pyrochlore calcium pyrotantalate, P = 7.5 GPa
functional: DFT (PBEsol)
softest optical mode frequency at q = 0 (negative if unstable): 54.27 cm⁻¹
relative permittivity ε<sub>r</sub> (electronic contribution, averaged over directions): 4.952
static refractive index n(0) averaged over directions: 2.225
Δn (n<sub>e</sub> − n<sub>o</sub>): 0.000

AuPS2 (Cm)
functional: DFT-LDA
softest optical mode frequency at q = 0 (negative if unstable): 79.21 cm⁻¹

Al4NP3 (Amm2)
functional: DFT (PBEsol)
softest optical mode frequency at q = 0 (negative if unstable): 90.92 cm⁻¹

Pb<sub>3</sub>CdTe<sub>4</sub> (P4/mmm)
functional: GFN1-xTB (tight binding)
softest optical mode frequency at q = 0 (negative if unstable): 25.95 cm⁻¹

L12 Fe<sub>3</sub>Ga
functional: DFT (PBEsol)
softest optical mode frequency at q = 0 (negative if unstable): 193.6 cm⁻¹

SnNb2O6 (C2/c), -1.5% biaxial strain in the (001) plane
functional: DFT (PBEsol)
softest optical mode frequency at q = 0 (negative if unstable): 62.92 cm⁻¹
relative permittivity ε<sub>r</sub> (electronic contribution, averaged over directions): 7.079
static refractive index n(0) averaged over directions: 2.661

KIrSe2 (P-3m1)
functional: r2SCAN meta-GGA
softest optical mode frequency at q = 0 (negative if unstable): 99.54 cm⁻¹
relative permittivity ε<sub>r</sub> (electronic contribution, averaged over directions): 8.771
static refractive index n(0) averaged over directions: 2.962

Zn<sub>4</sub>P<sub>2</sub>IBr (I-4)
functional: PET-OMAD-S (machine-learned potential)
softest optical mode frequency at q = 0 (negative if unstable): 42.14 cm⁻¹

FePd<sub>5</sub> (Cmmm)
functional: PET-OMat-S (machine-learned potential)
softest optical mode frequency at q = 0 (negative if unstable): 117.3 cm⁻¹

NiSi2 (Fm-3m), +2% biaxial strain in the (001) plane
functional: GFN1-xTB (tight binding)
softest optical mode frequency at q = 0 (negative if unstable): 152.5 cm⁻¹

Sc2HfNbGe2 (P-4m2), on the lattice of Sc2TiNbGe2
functional: DFT (PBEsol)
softest optical mode frequency at q = 0 (negative if unstable): 121.5 cm⁻¹

CdSnAsSb (R3m), +1.5% uniaxial strain parallel to [0001]
functional: r2SCAN meta-GGA
softest optical mode frequency at q = 0 (negative if unstable): 39.17 cm⁻¹

InSn (P4/mmm)
functional: DFT (PBEsol)
softest optical mode frequency at q = 0 (negative if unstable): 30.86 cm⁻¹

Hg<sub>8</sub>SSe<sub>7</sub> (P3m1)
functional: PET-OMAD-S (machine-learned potential)
softest optical mode frequency at q = 0 (negative if unstable): 12.46 cm⁻¹

Sc3TaN4 (Cmmm)
functional: PET-OMAD-S (machine-learned potential)
softest optical mode frequency at q = 0 (negative if unstable): 171.9 cm⁻¹

Ge<sub>4</sub>S<sub>2</sub>SeTe (Cm)
functional: PET-OMAD-S (machine-learned potential)
softest optical mode frequency at q = 0 (negative if unstable): 56.85 cm⁻¹

Cd<sub>5</sub>SnS<sub>4</sub>Se<sub>2</sub> (P-3m1)
functional: DFT (PBEsol)
softest optical mode frequency at q = 0 (negative if unstable): 38.12 cm⁻¹

B<sub>3</sub>PAsSb (P3m1), P = 4 GPa
functional: N12
softest optical mode frequency at q = 0 (negative if unstable): 104.1 cm⁻¹

CsRb<sub>2</sub>Ir<sub>3</sub>S<sub>6</sub> (Cm)
functional: PET-MAD-S 1.6+D3(BJ) (machine-learned potential)
softest optical mode frequency at q = 0 (negative if unstable): 71.90 cm⁻¹

Al5BN6 (P31m), +3% uniaxial strain along [0001]
functional: DFT (PBEsol)
softest optical mode frequency at q = 0 (negative if unstable): 245.3 cm⁻¹
lattice thermal conductivity (κ<sub>xx</sub> + κ<sub>yy</sub> + κ<sub>zz</sub>)/3 at room temperature: 108.5 W/mK
lattice thermal conductivity perpendicular to the c axis at room temperature: 108.3 W/mK
lattice contribution to the c-axis thermal conductivity at room temperature: 108.8 W/mK
average lattice thermal conductivity of the isotopically pure crystal at room temperature: 109.1 W/mK

AlB<sub>4</sub>P<sub>3</sub>As<sub>2</sub> (R3m), P = 6 GPa
functional: GFN1-xTB (tight binding)
softest optical mode frequency at q = 0 (negative if unstable): 23.50 cm⁻¹

SrLaAg<sub>2</sub>Sb<sub>2</sub> (P-3m1)
functional: DFT (PBEsol)
softest optical mode frequency at q = 0 (negative if unstable): 54.55 cm⁻¹

PtCdIn (P4/nmm)
functional: DFT (PBEsol)
softest optical mode frequency at q = 0 (negative if unstable): 69.32 cm⁻¹

Zr<sub>2</sub>GaP (Cmcm)
functional: PET-OMat-S (machine-learned potential)
softest optical mode frequency at q = 0 (negative if unstable): 76.78 cm⁻¹

ScZrRhCu (F-43m), +2.25% biaxial strain in the (001) plane, other dimensions held
functional: PET-OMAD-S (machine-learned potential)
softest optical mode frequency at q = 0 (negative if unstable): 53.79 cm⁻¹

C<sub>9</sub>H<sub>8</sub>BrNO (P-1)
functional: r2SCAN+D3(BJ)
softest optical mode frequency at q = 0 (negative if unstable): 45.38 cm⁻¹

InAl<sub>3</sub>Sb<sub>2</sub>As<sub>2</sub> (Cm), -0.8% equibiaxial strain in (010)
functional: DFT (PBEsol)
softest optical mode frequency at q = 0 (negative if unstable): 33.67 cm⁻¹

CsIrS₂ (P3̄m1, No. 164)
functional: DFT (PBEsol)
softest optical mode frequency at q = 0 (negative if unstable): 56.17 cm⁻¹
relative permittivity ε<sub>r</sub> (electronic contribution, averaged over directions): 9.430
static refractive index n(0) averaged over directions: 3.071

CdSb<sub>2</sub> (P-3m1)
functional: HSE06 hybrid DFT
softest optical mode frequency at q = 0 (negative if unstable): 84.93 cm⁻¹

Sc2TeSe3 (P1), -4.5% biaxial strain in the (010) plane, other dimensions held
functional: DFT (PBEsol)
softest optical mode frequency at q = 0 (negative if unstable): 43.41 cm⁻¹

HgB<sub>2</sub>C<sub>8</sub>N<sub>8</sub> (P-3m1), +3% equibiaxial strain in (0001)
functional: rVV10
softest optical mode frequency at q = 0 (negative if unstable): 48.00 cm⁻¹

PdIrGeSi (Cmmm)
functional: SevenNet-l3i5 (machine-learned potential)
remark: doubtful: it relaxed to a cell whose proportions differ from the given one's by over 8%
softest optical mode frequency at q = 0 (negative if unstable): -40.48 cm⁻¹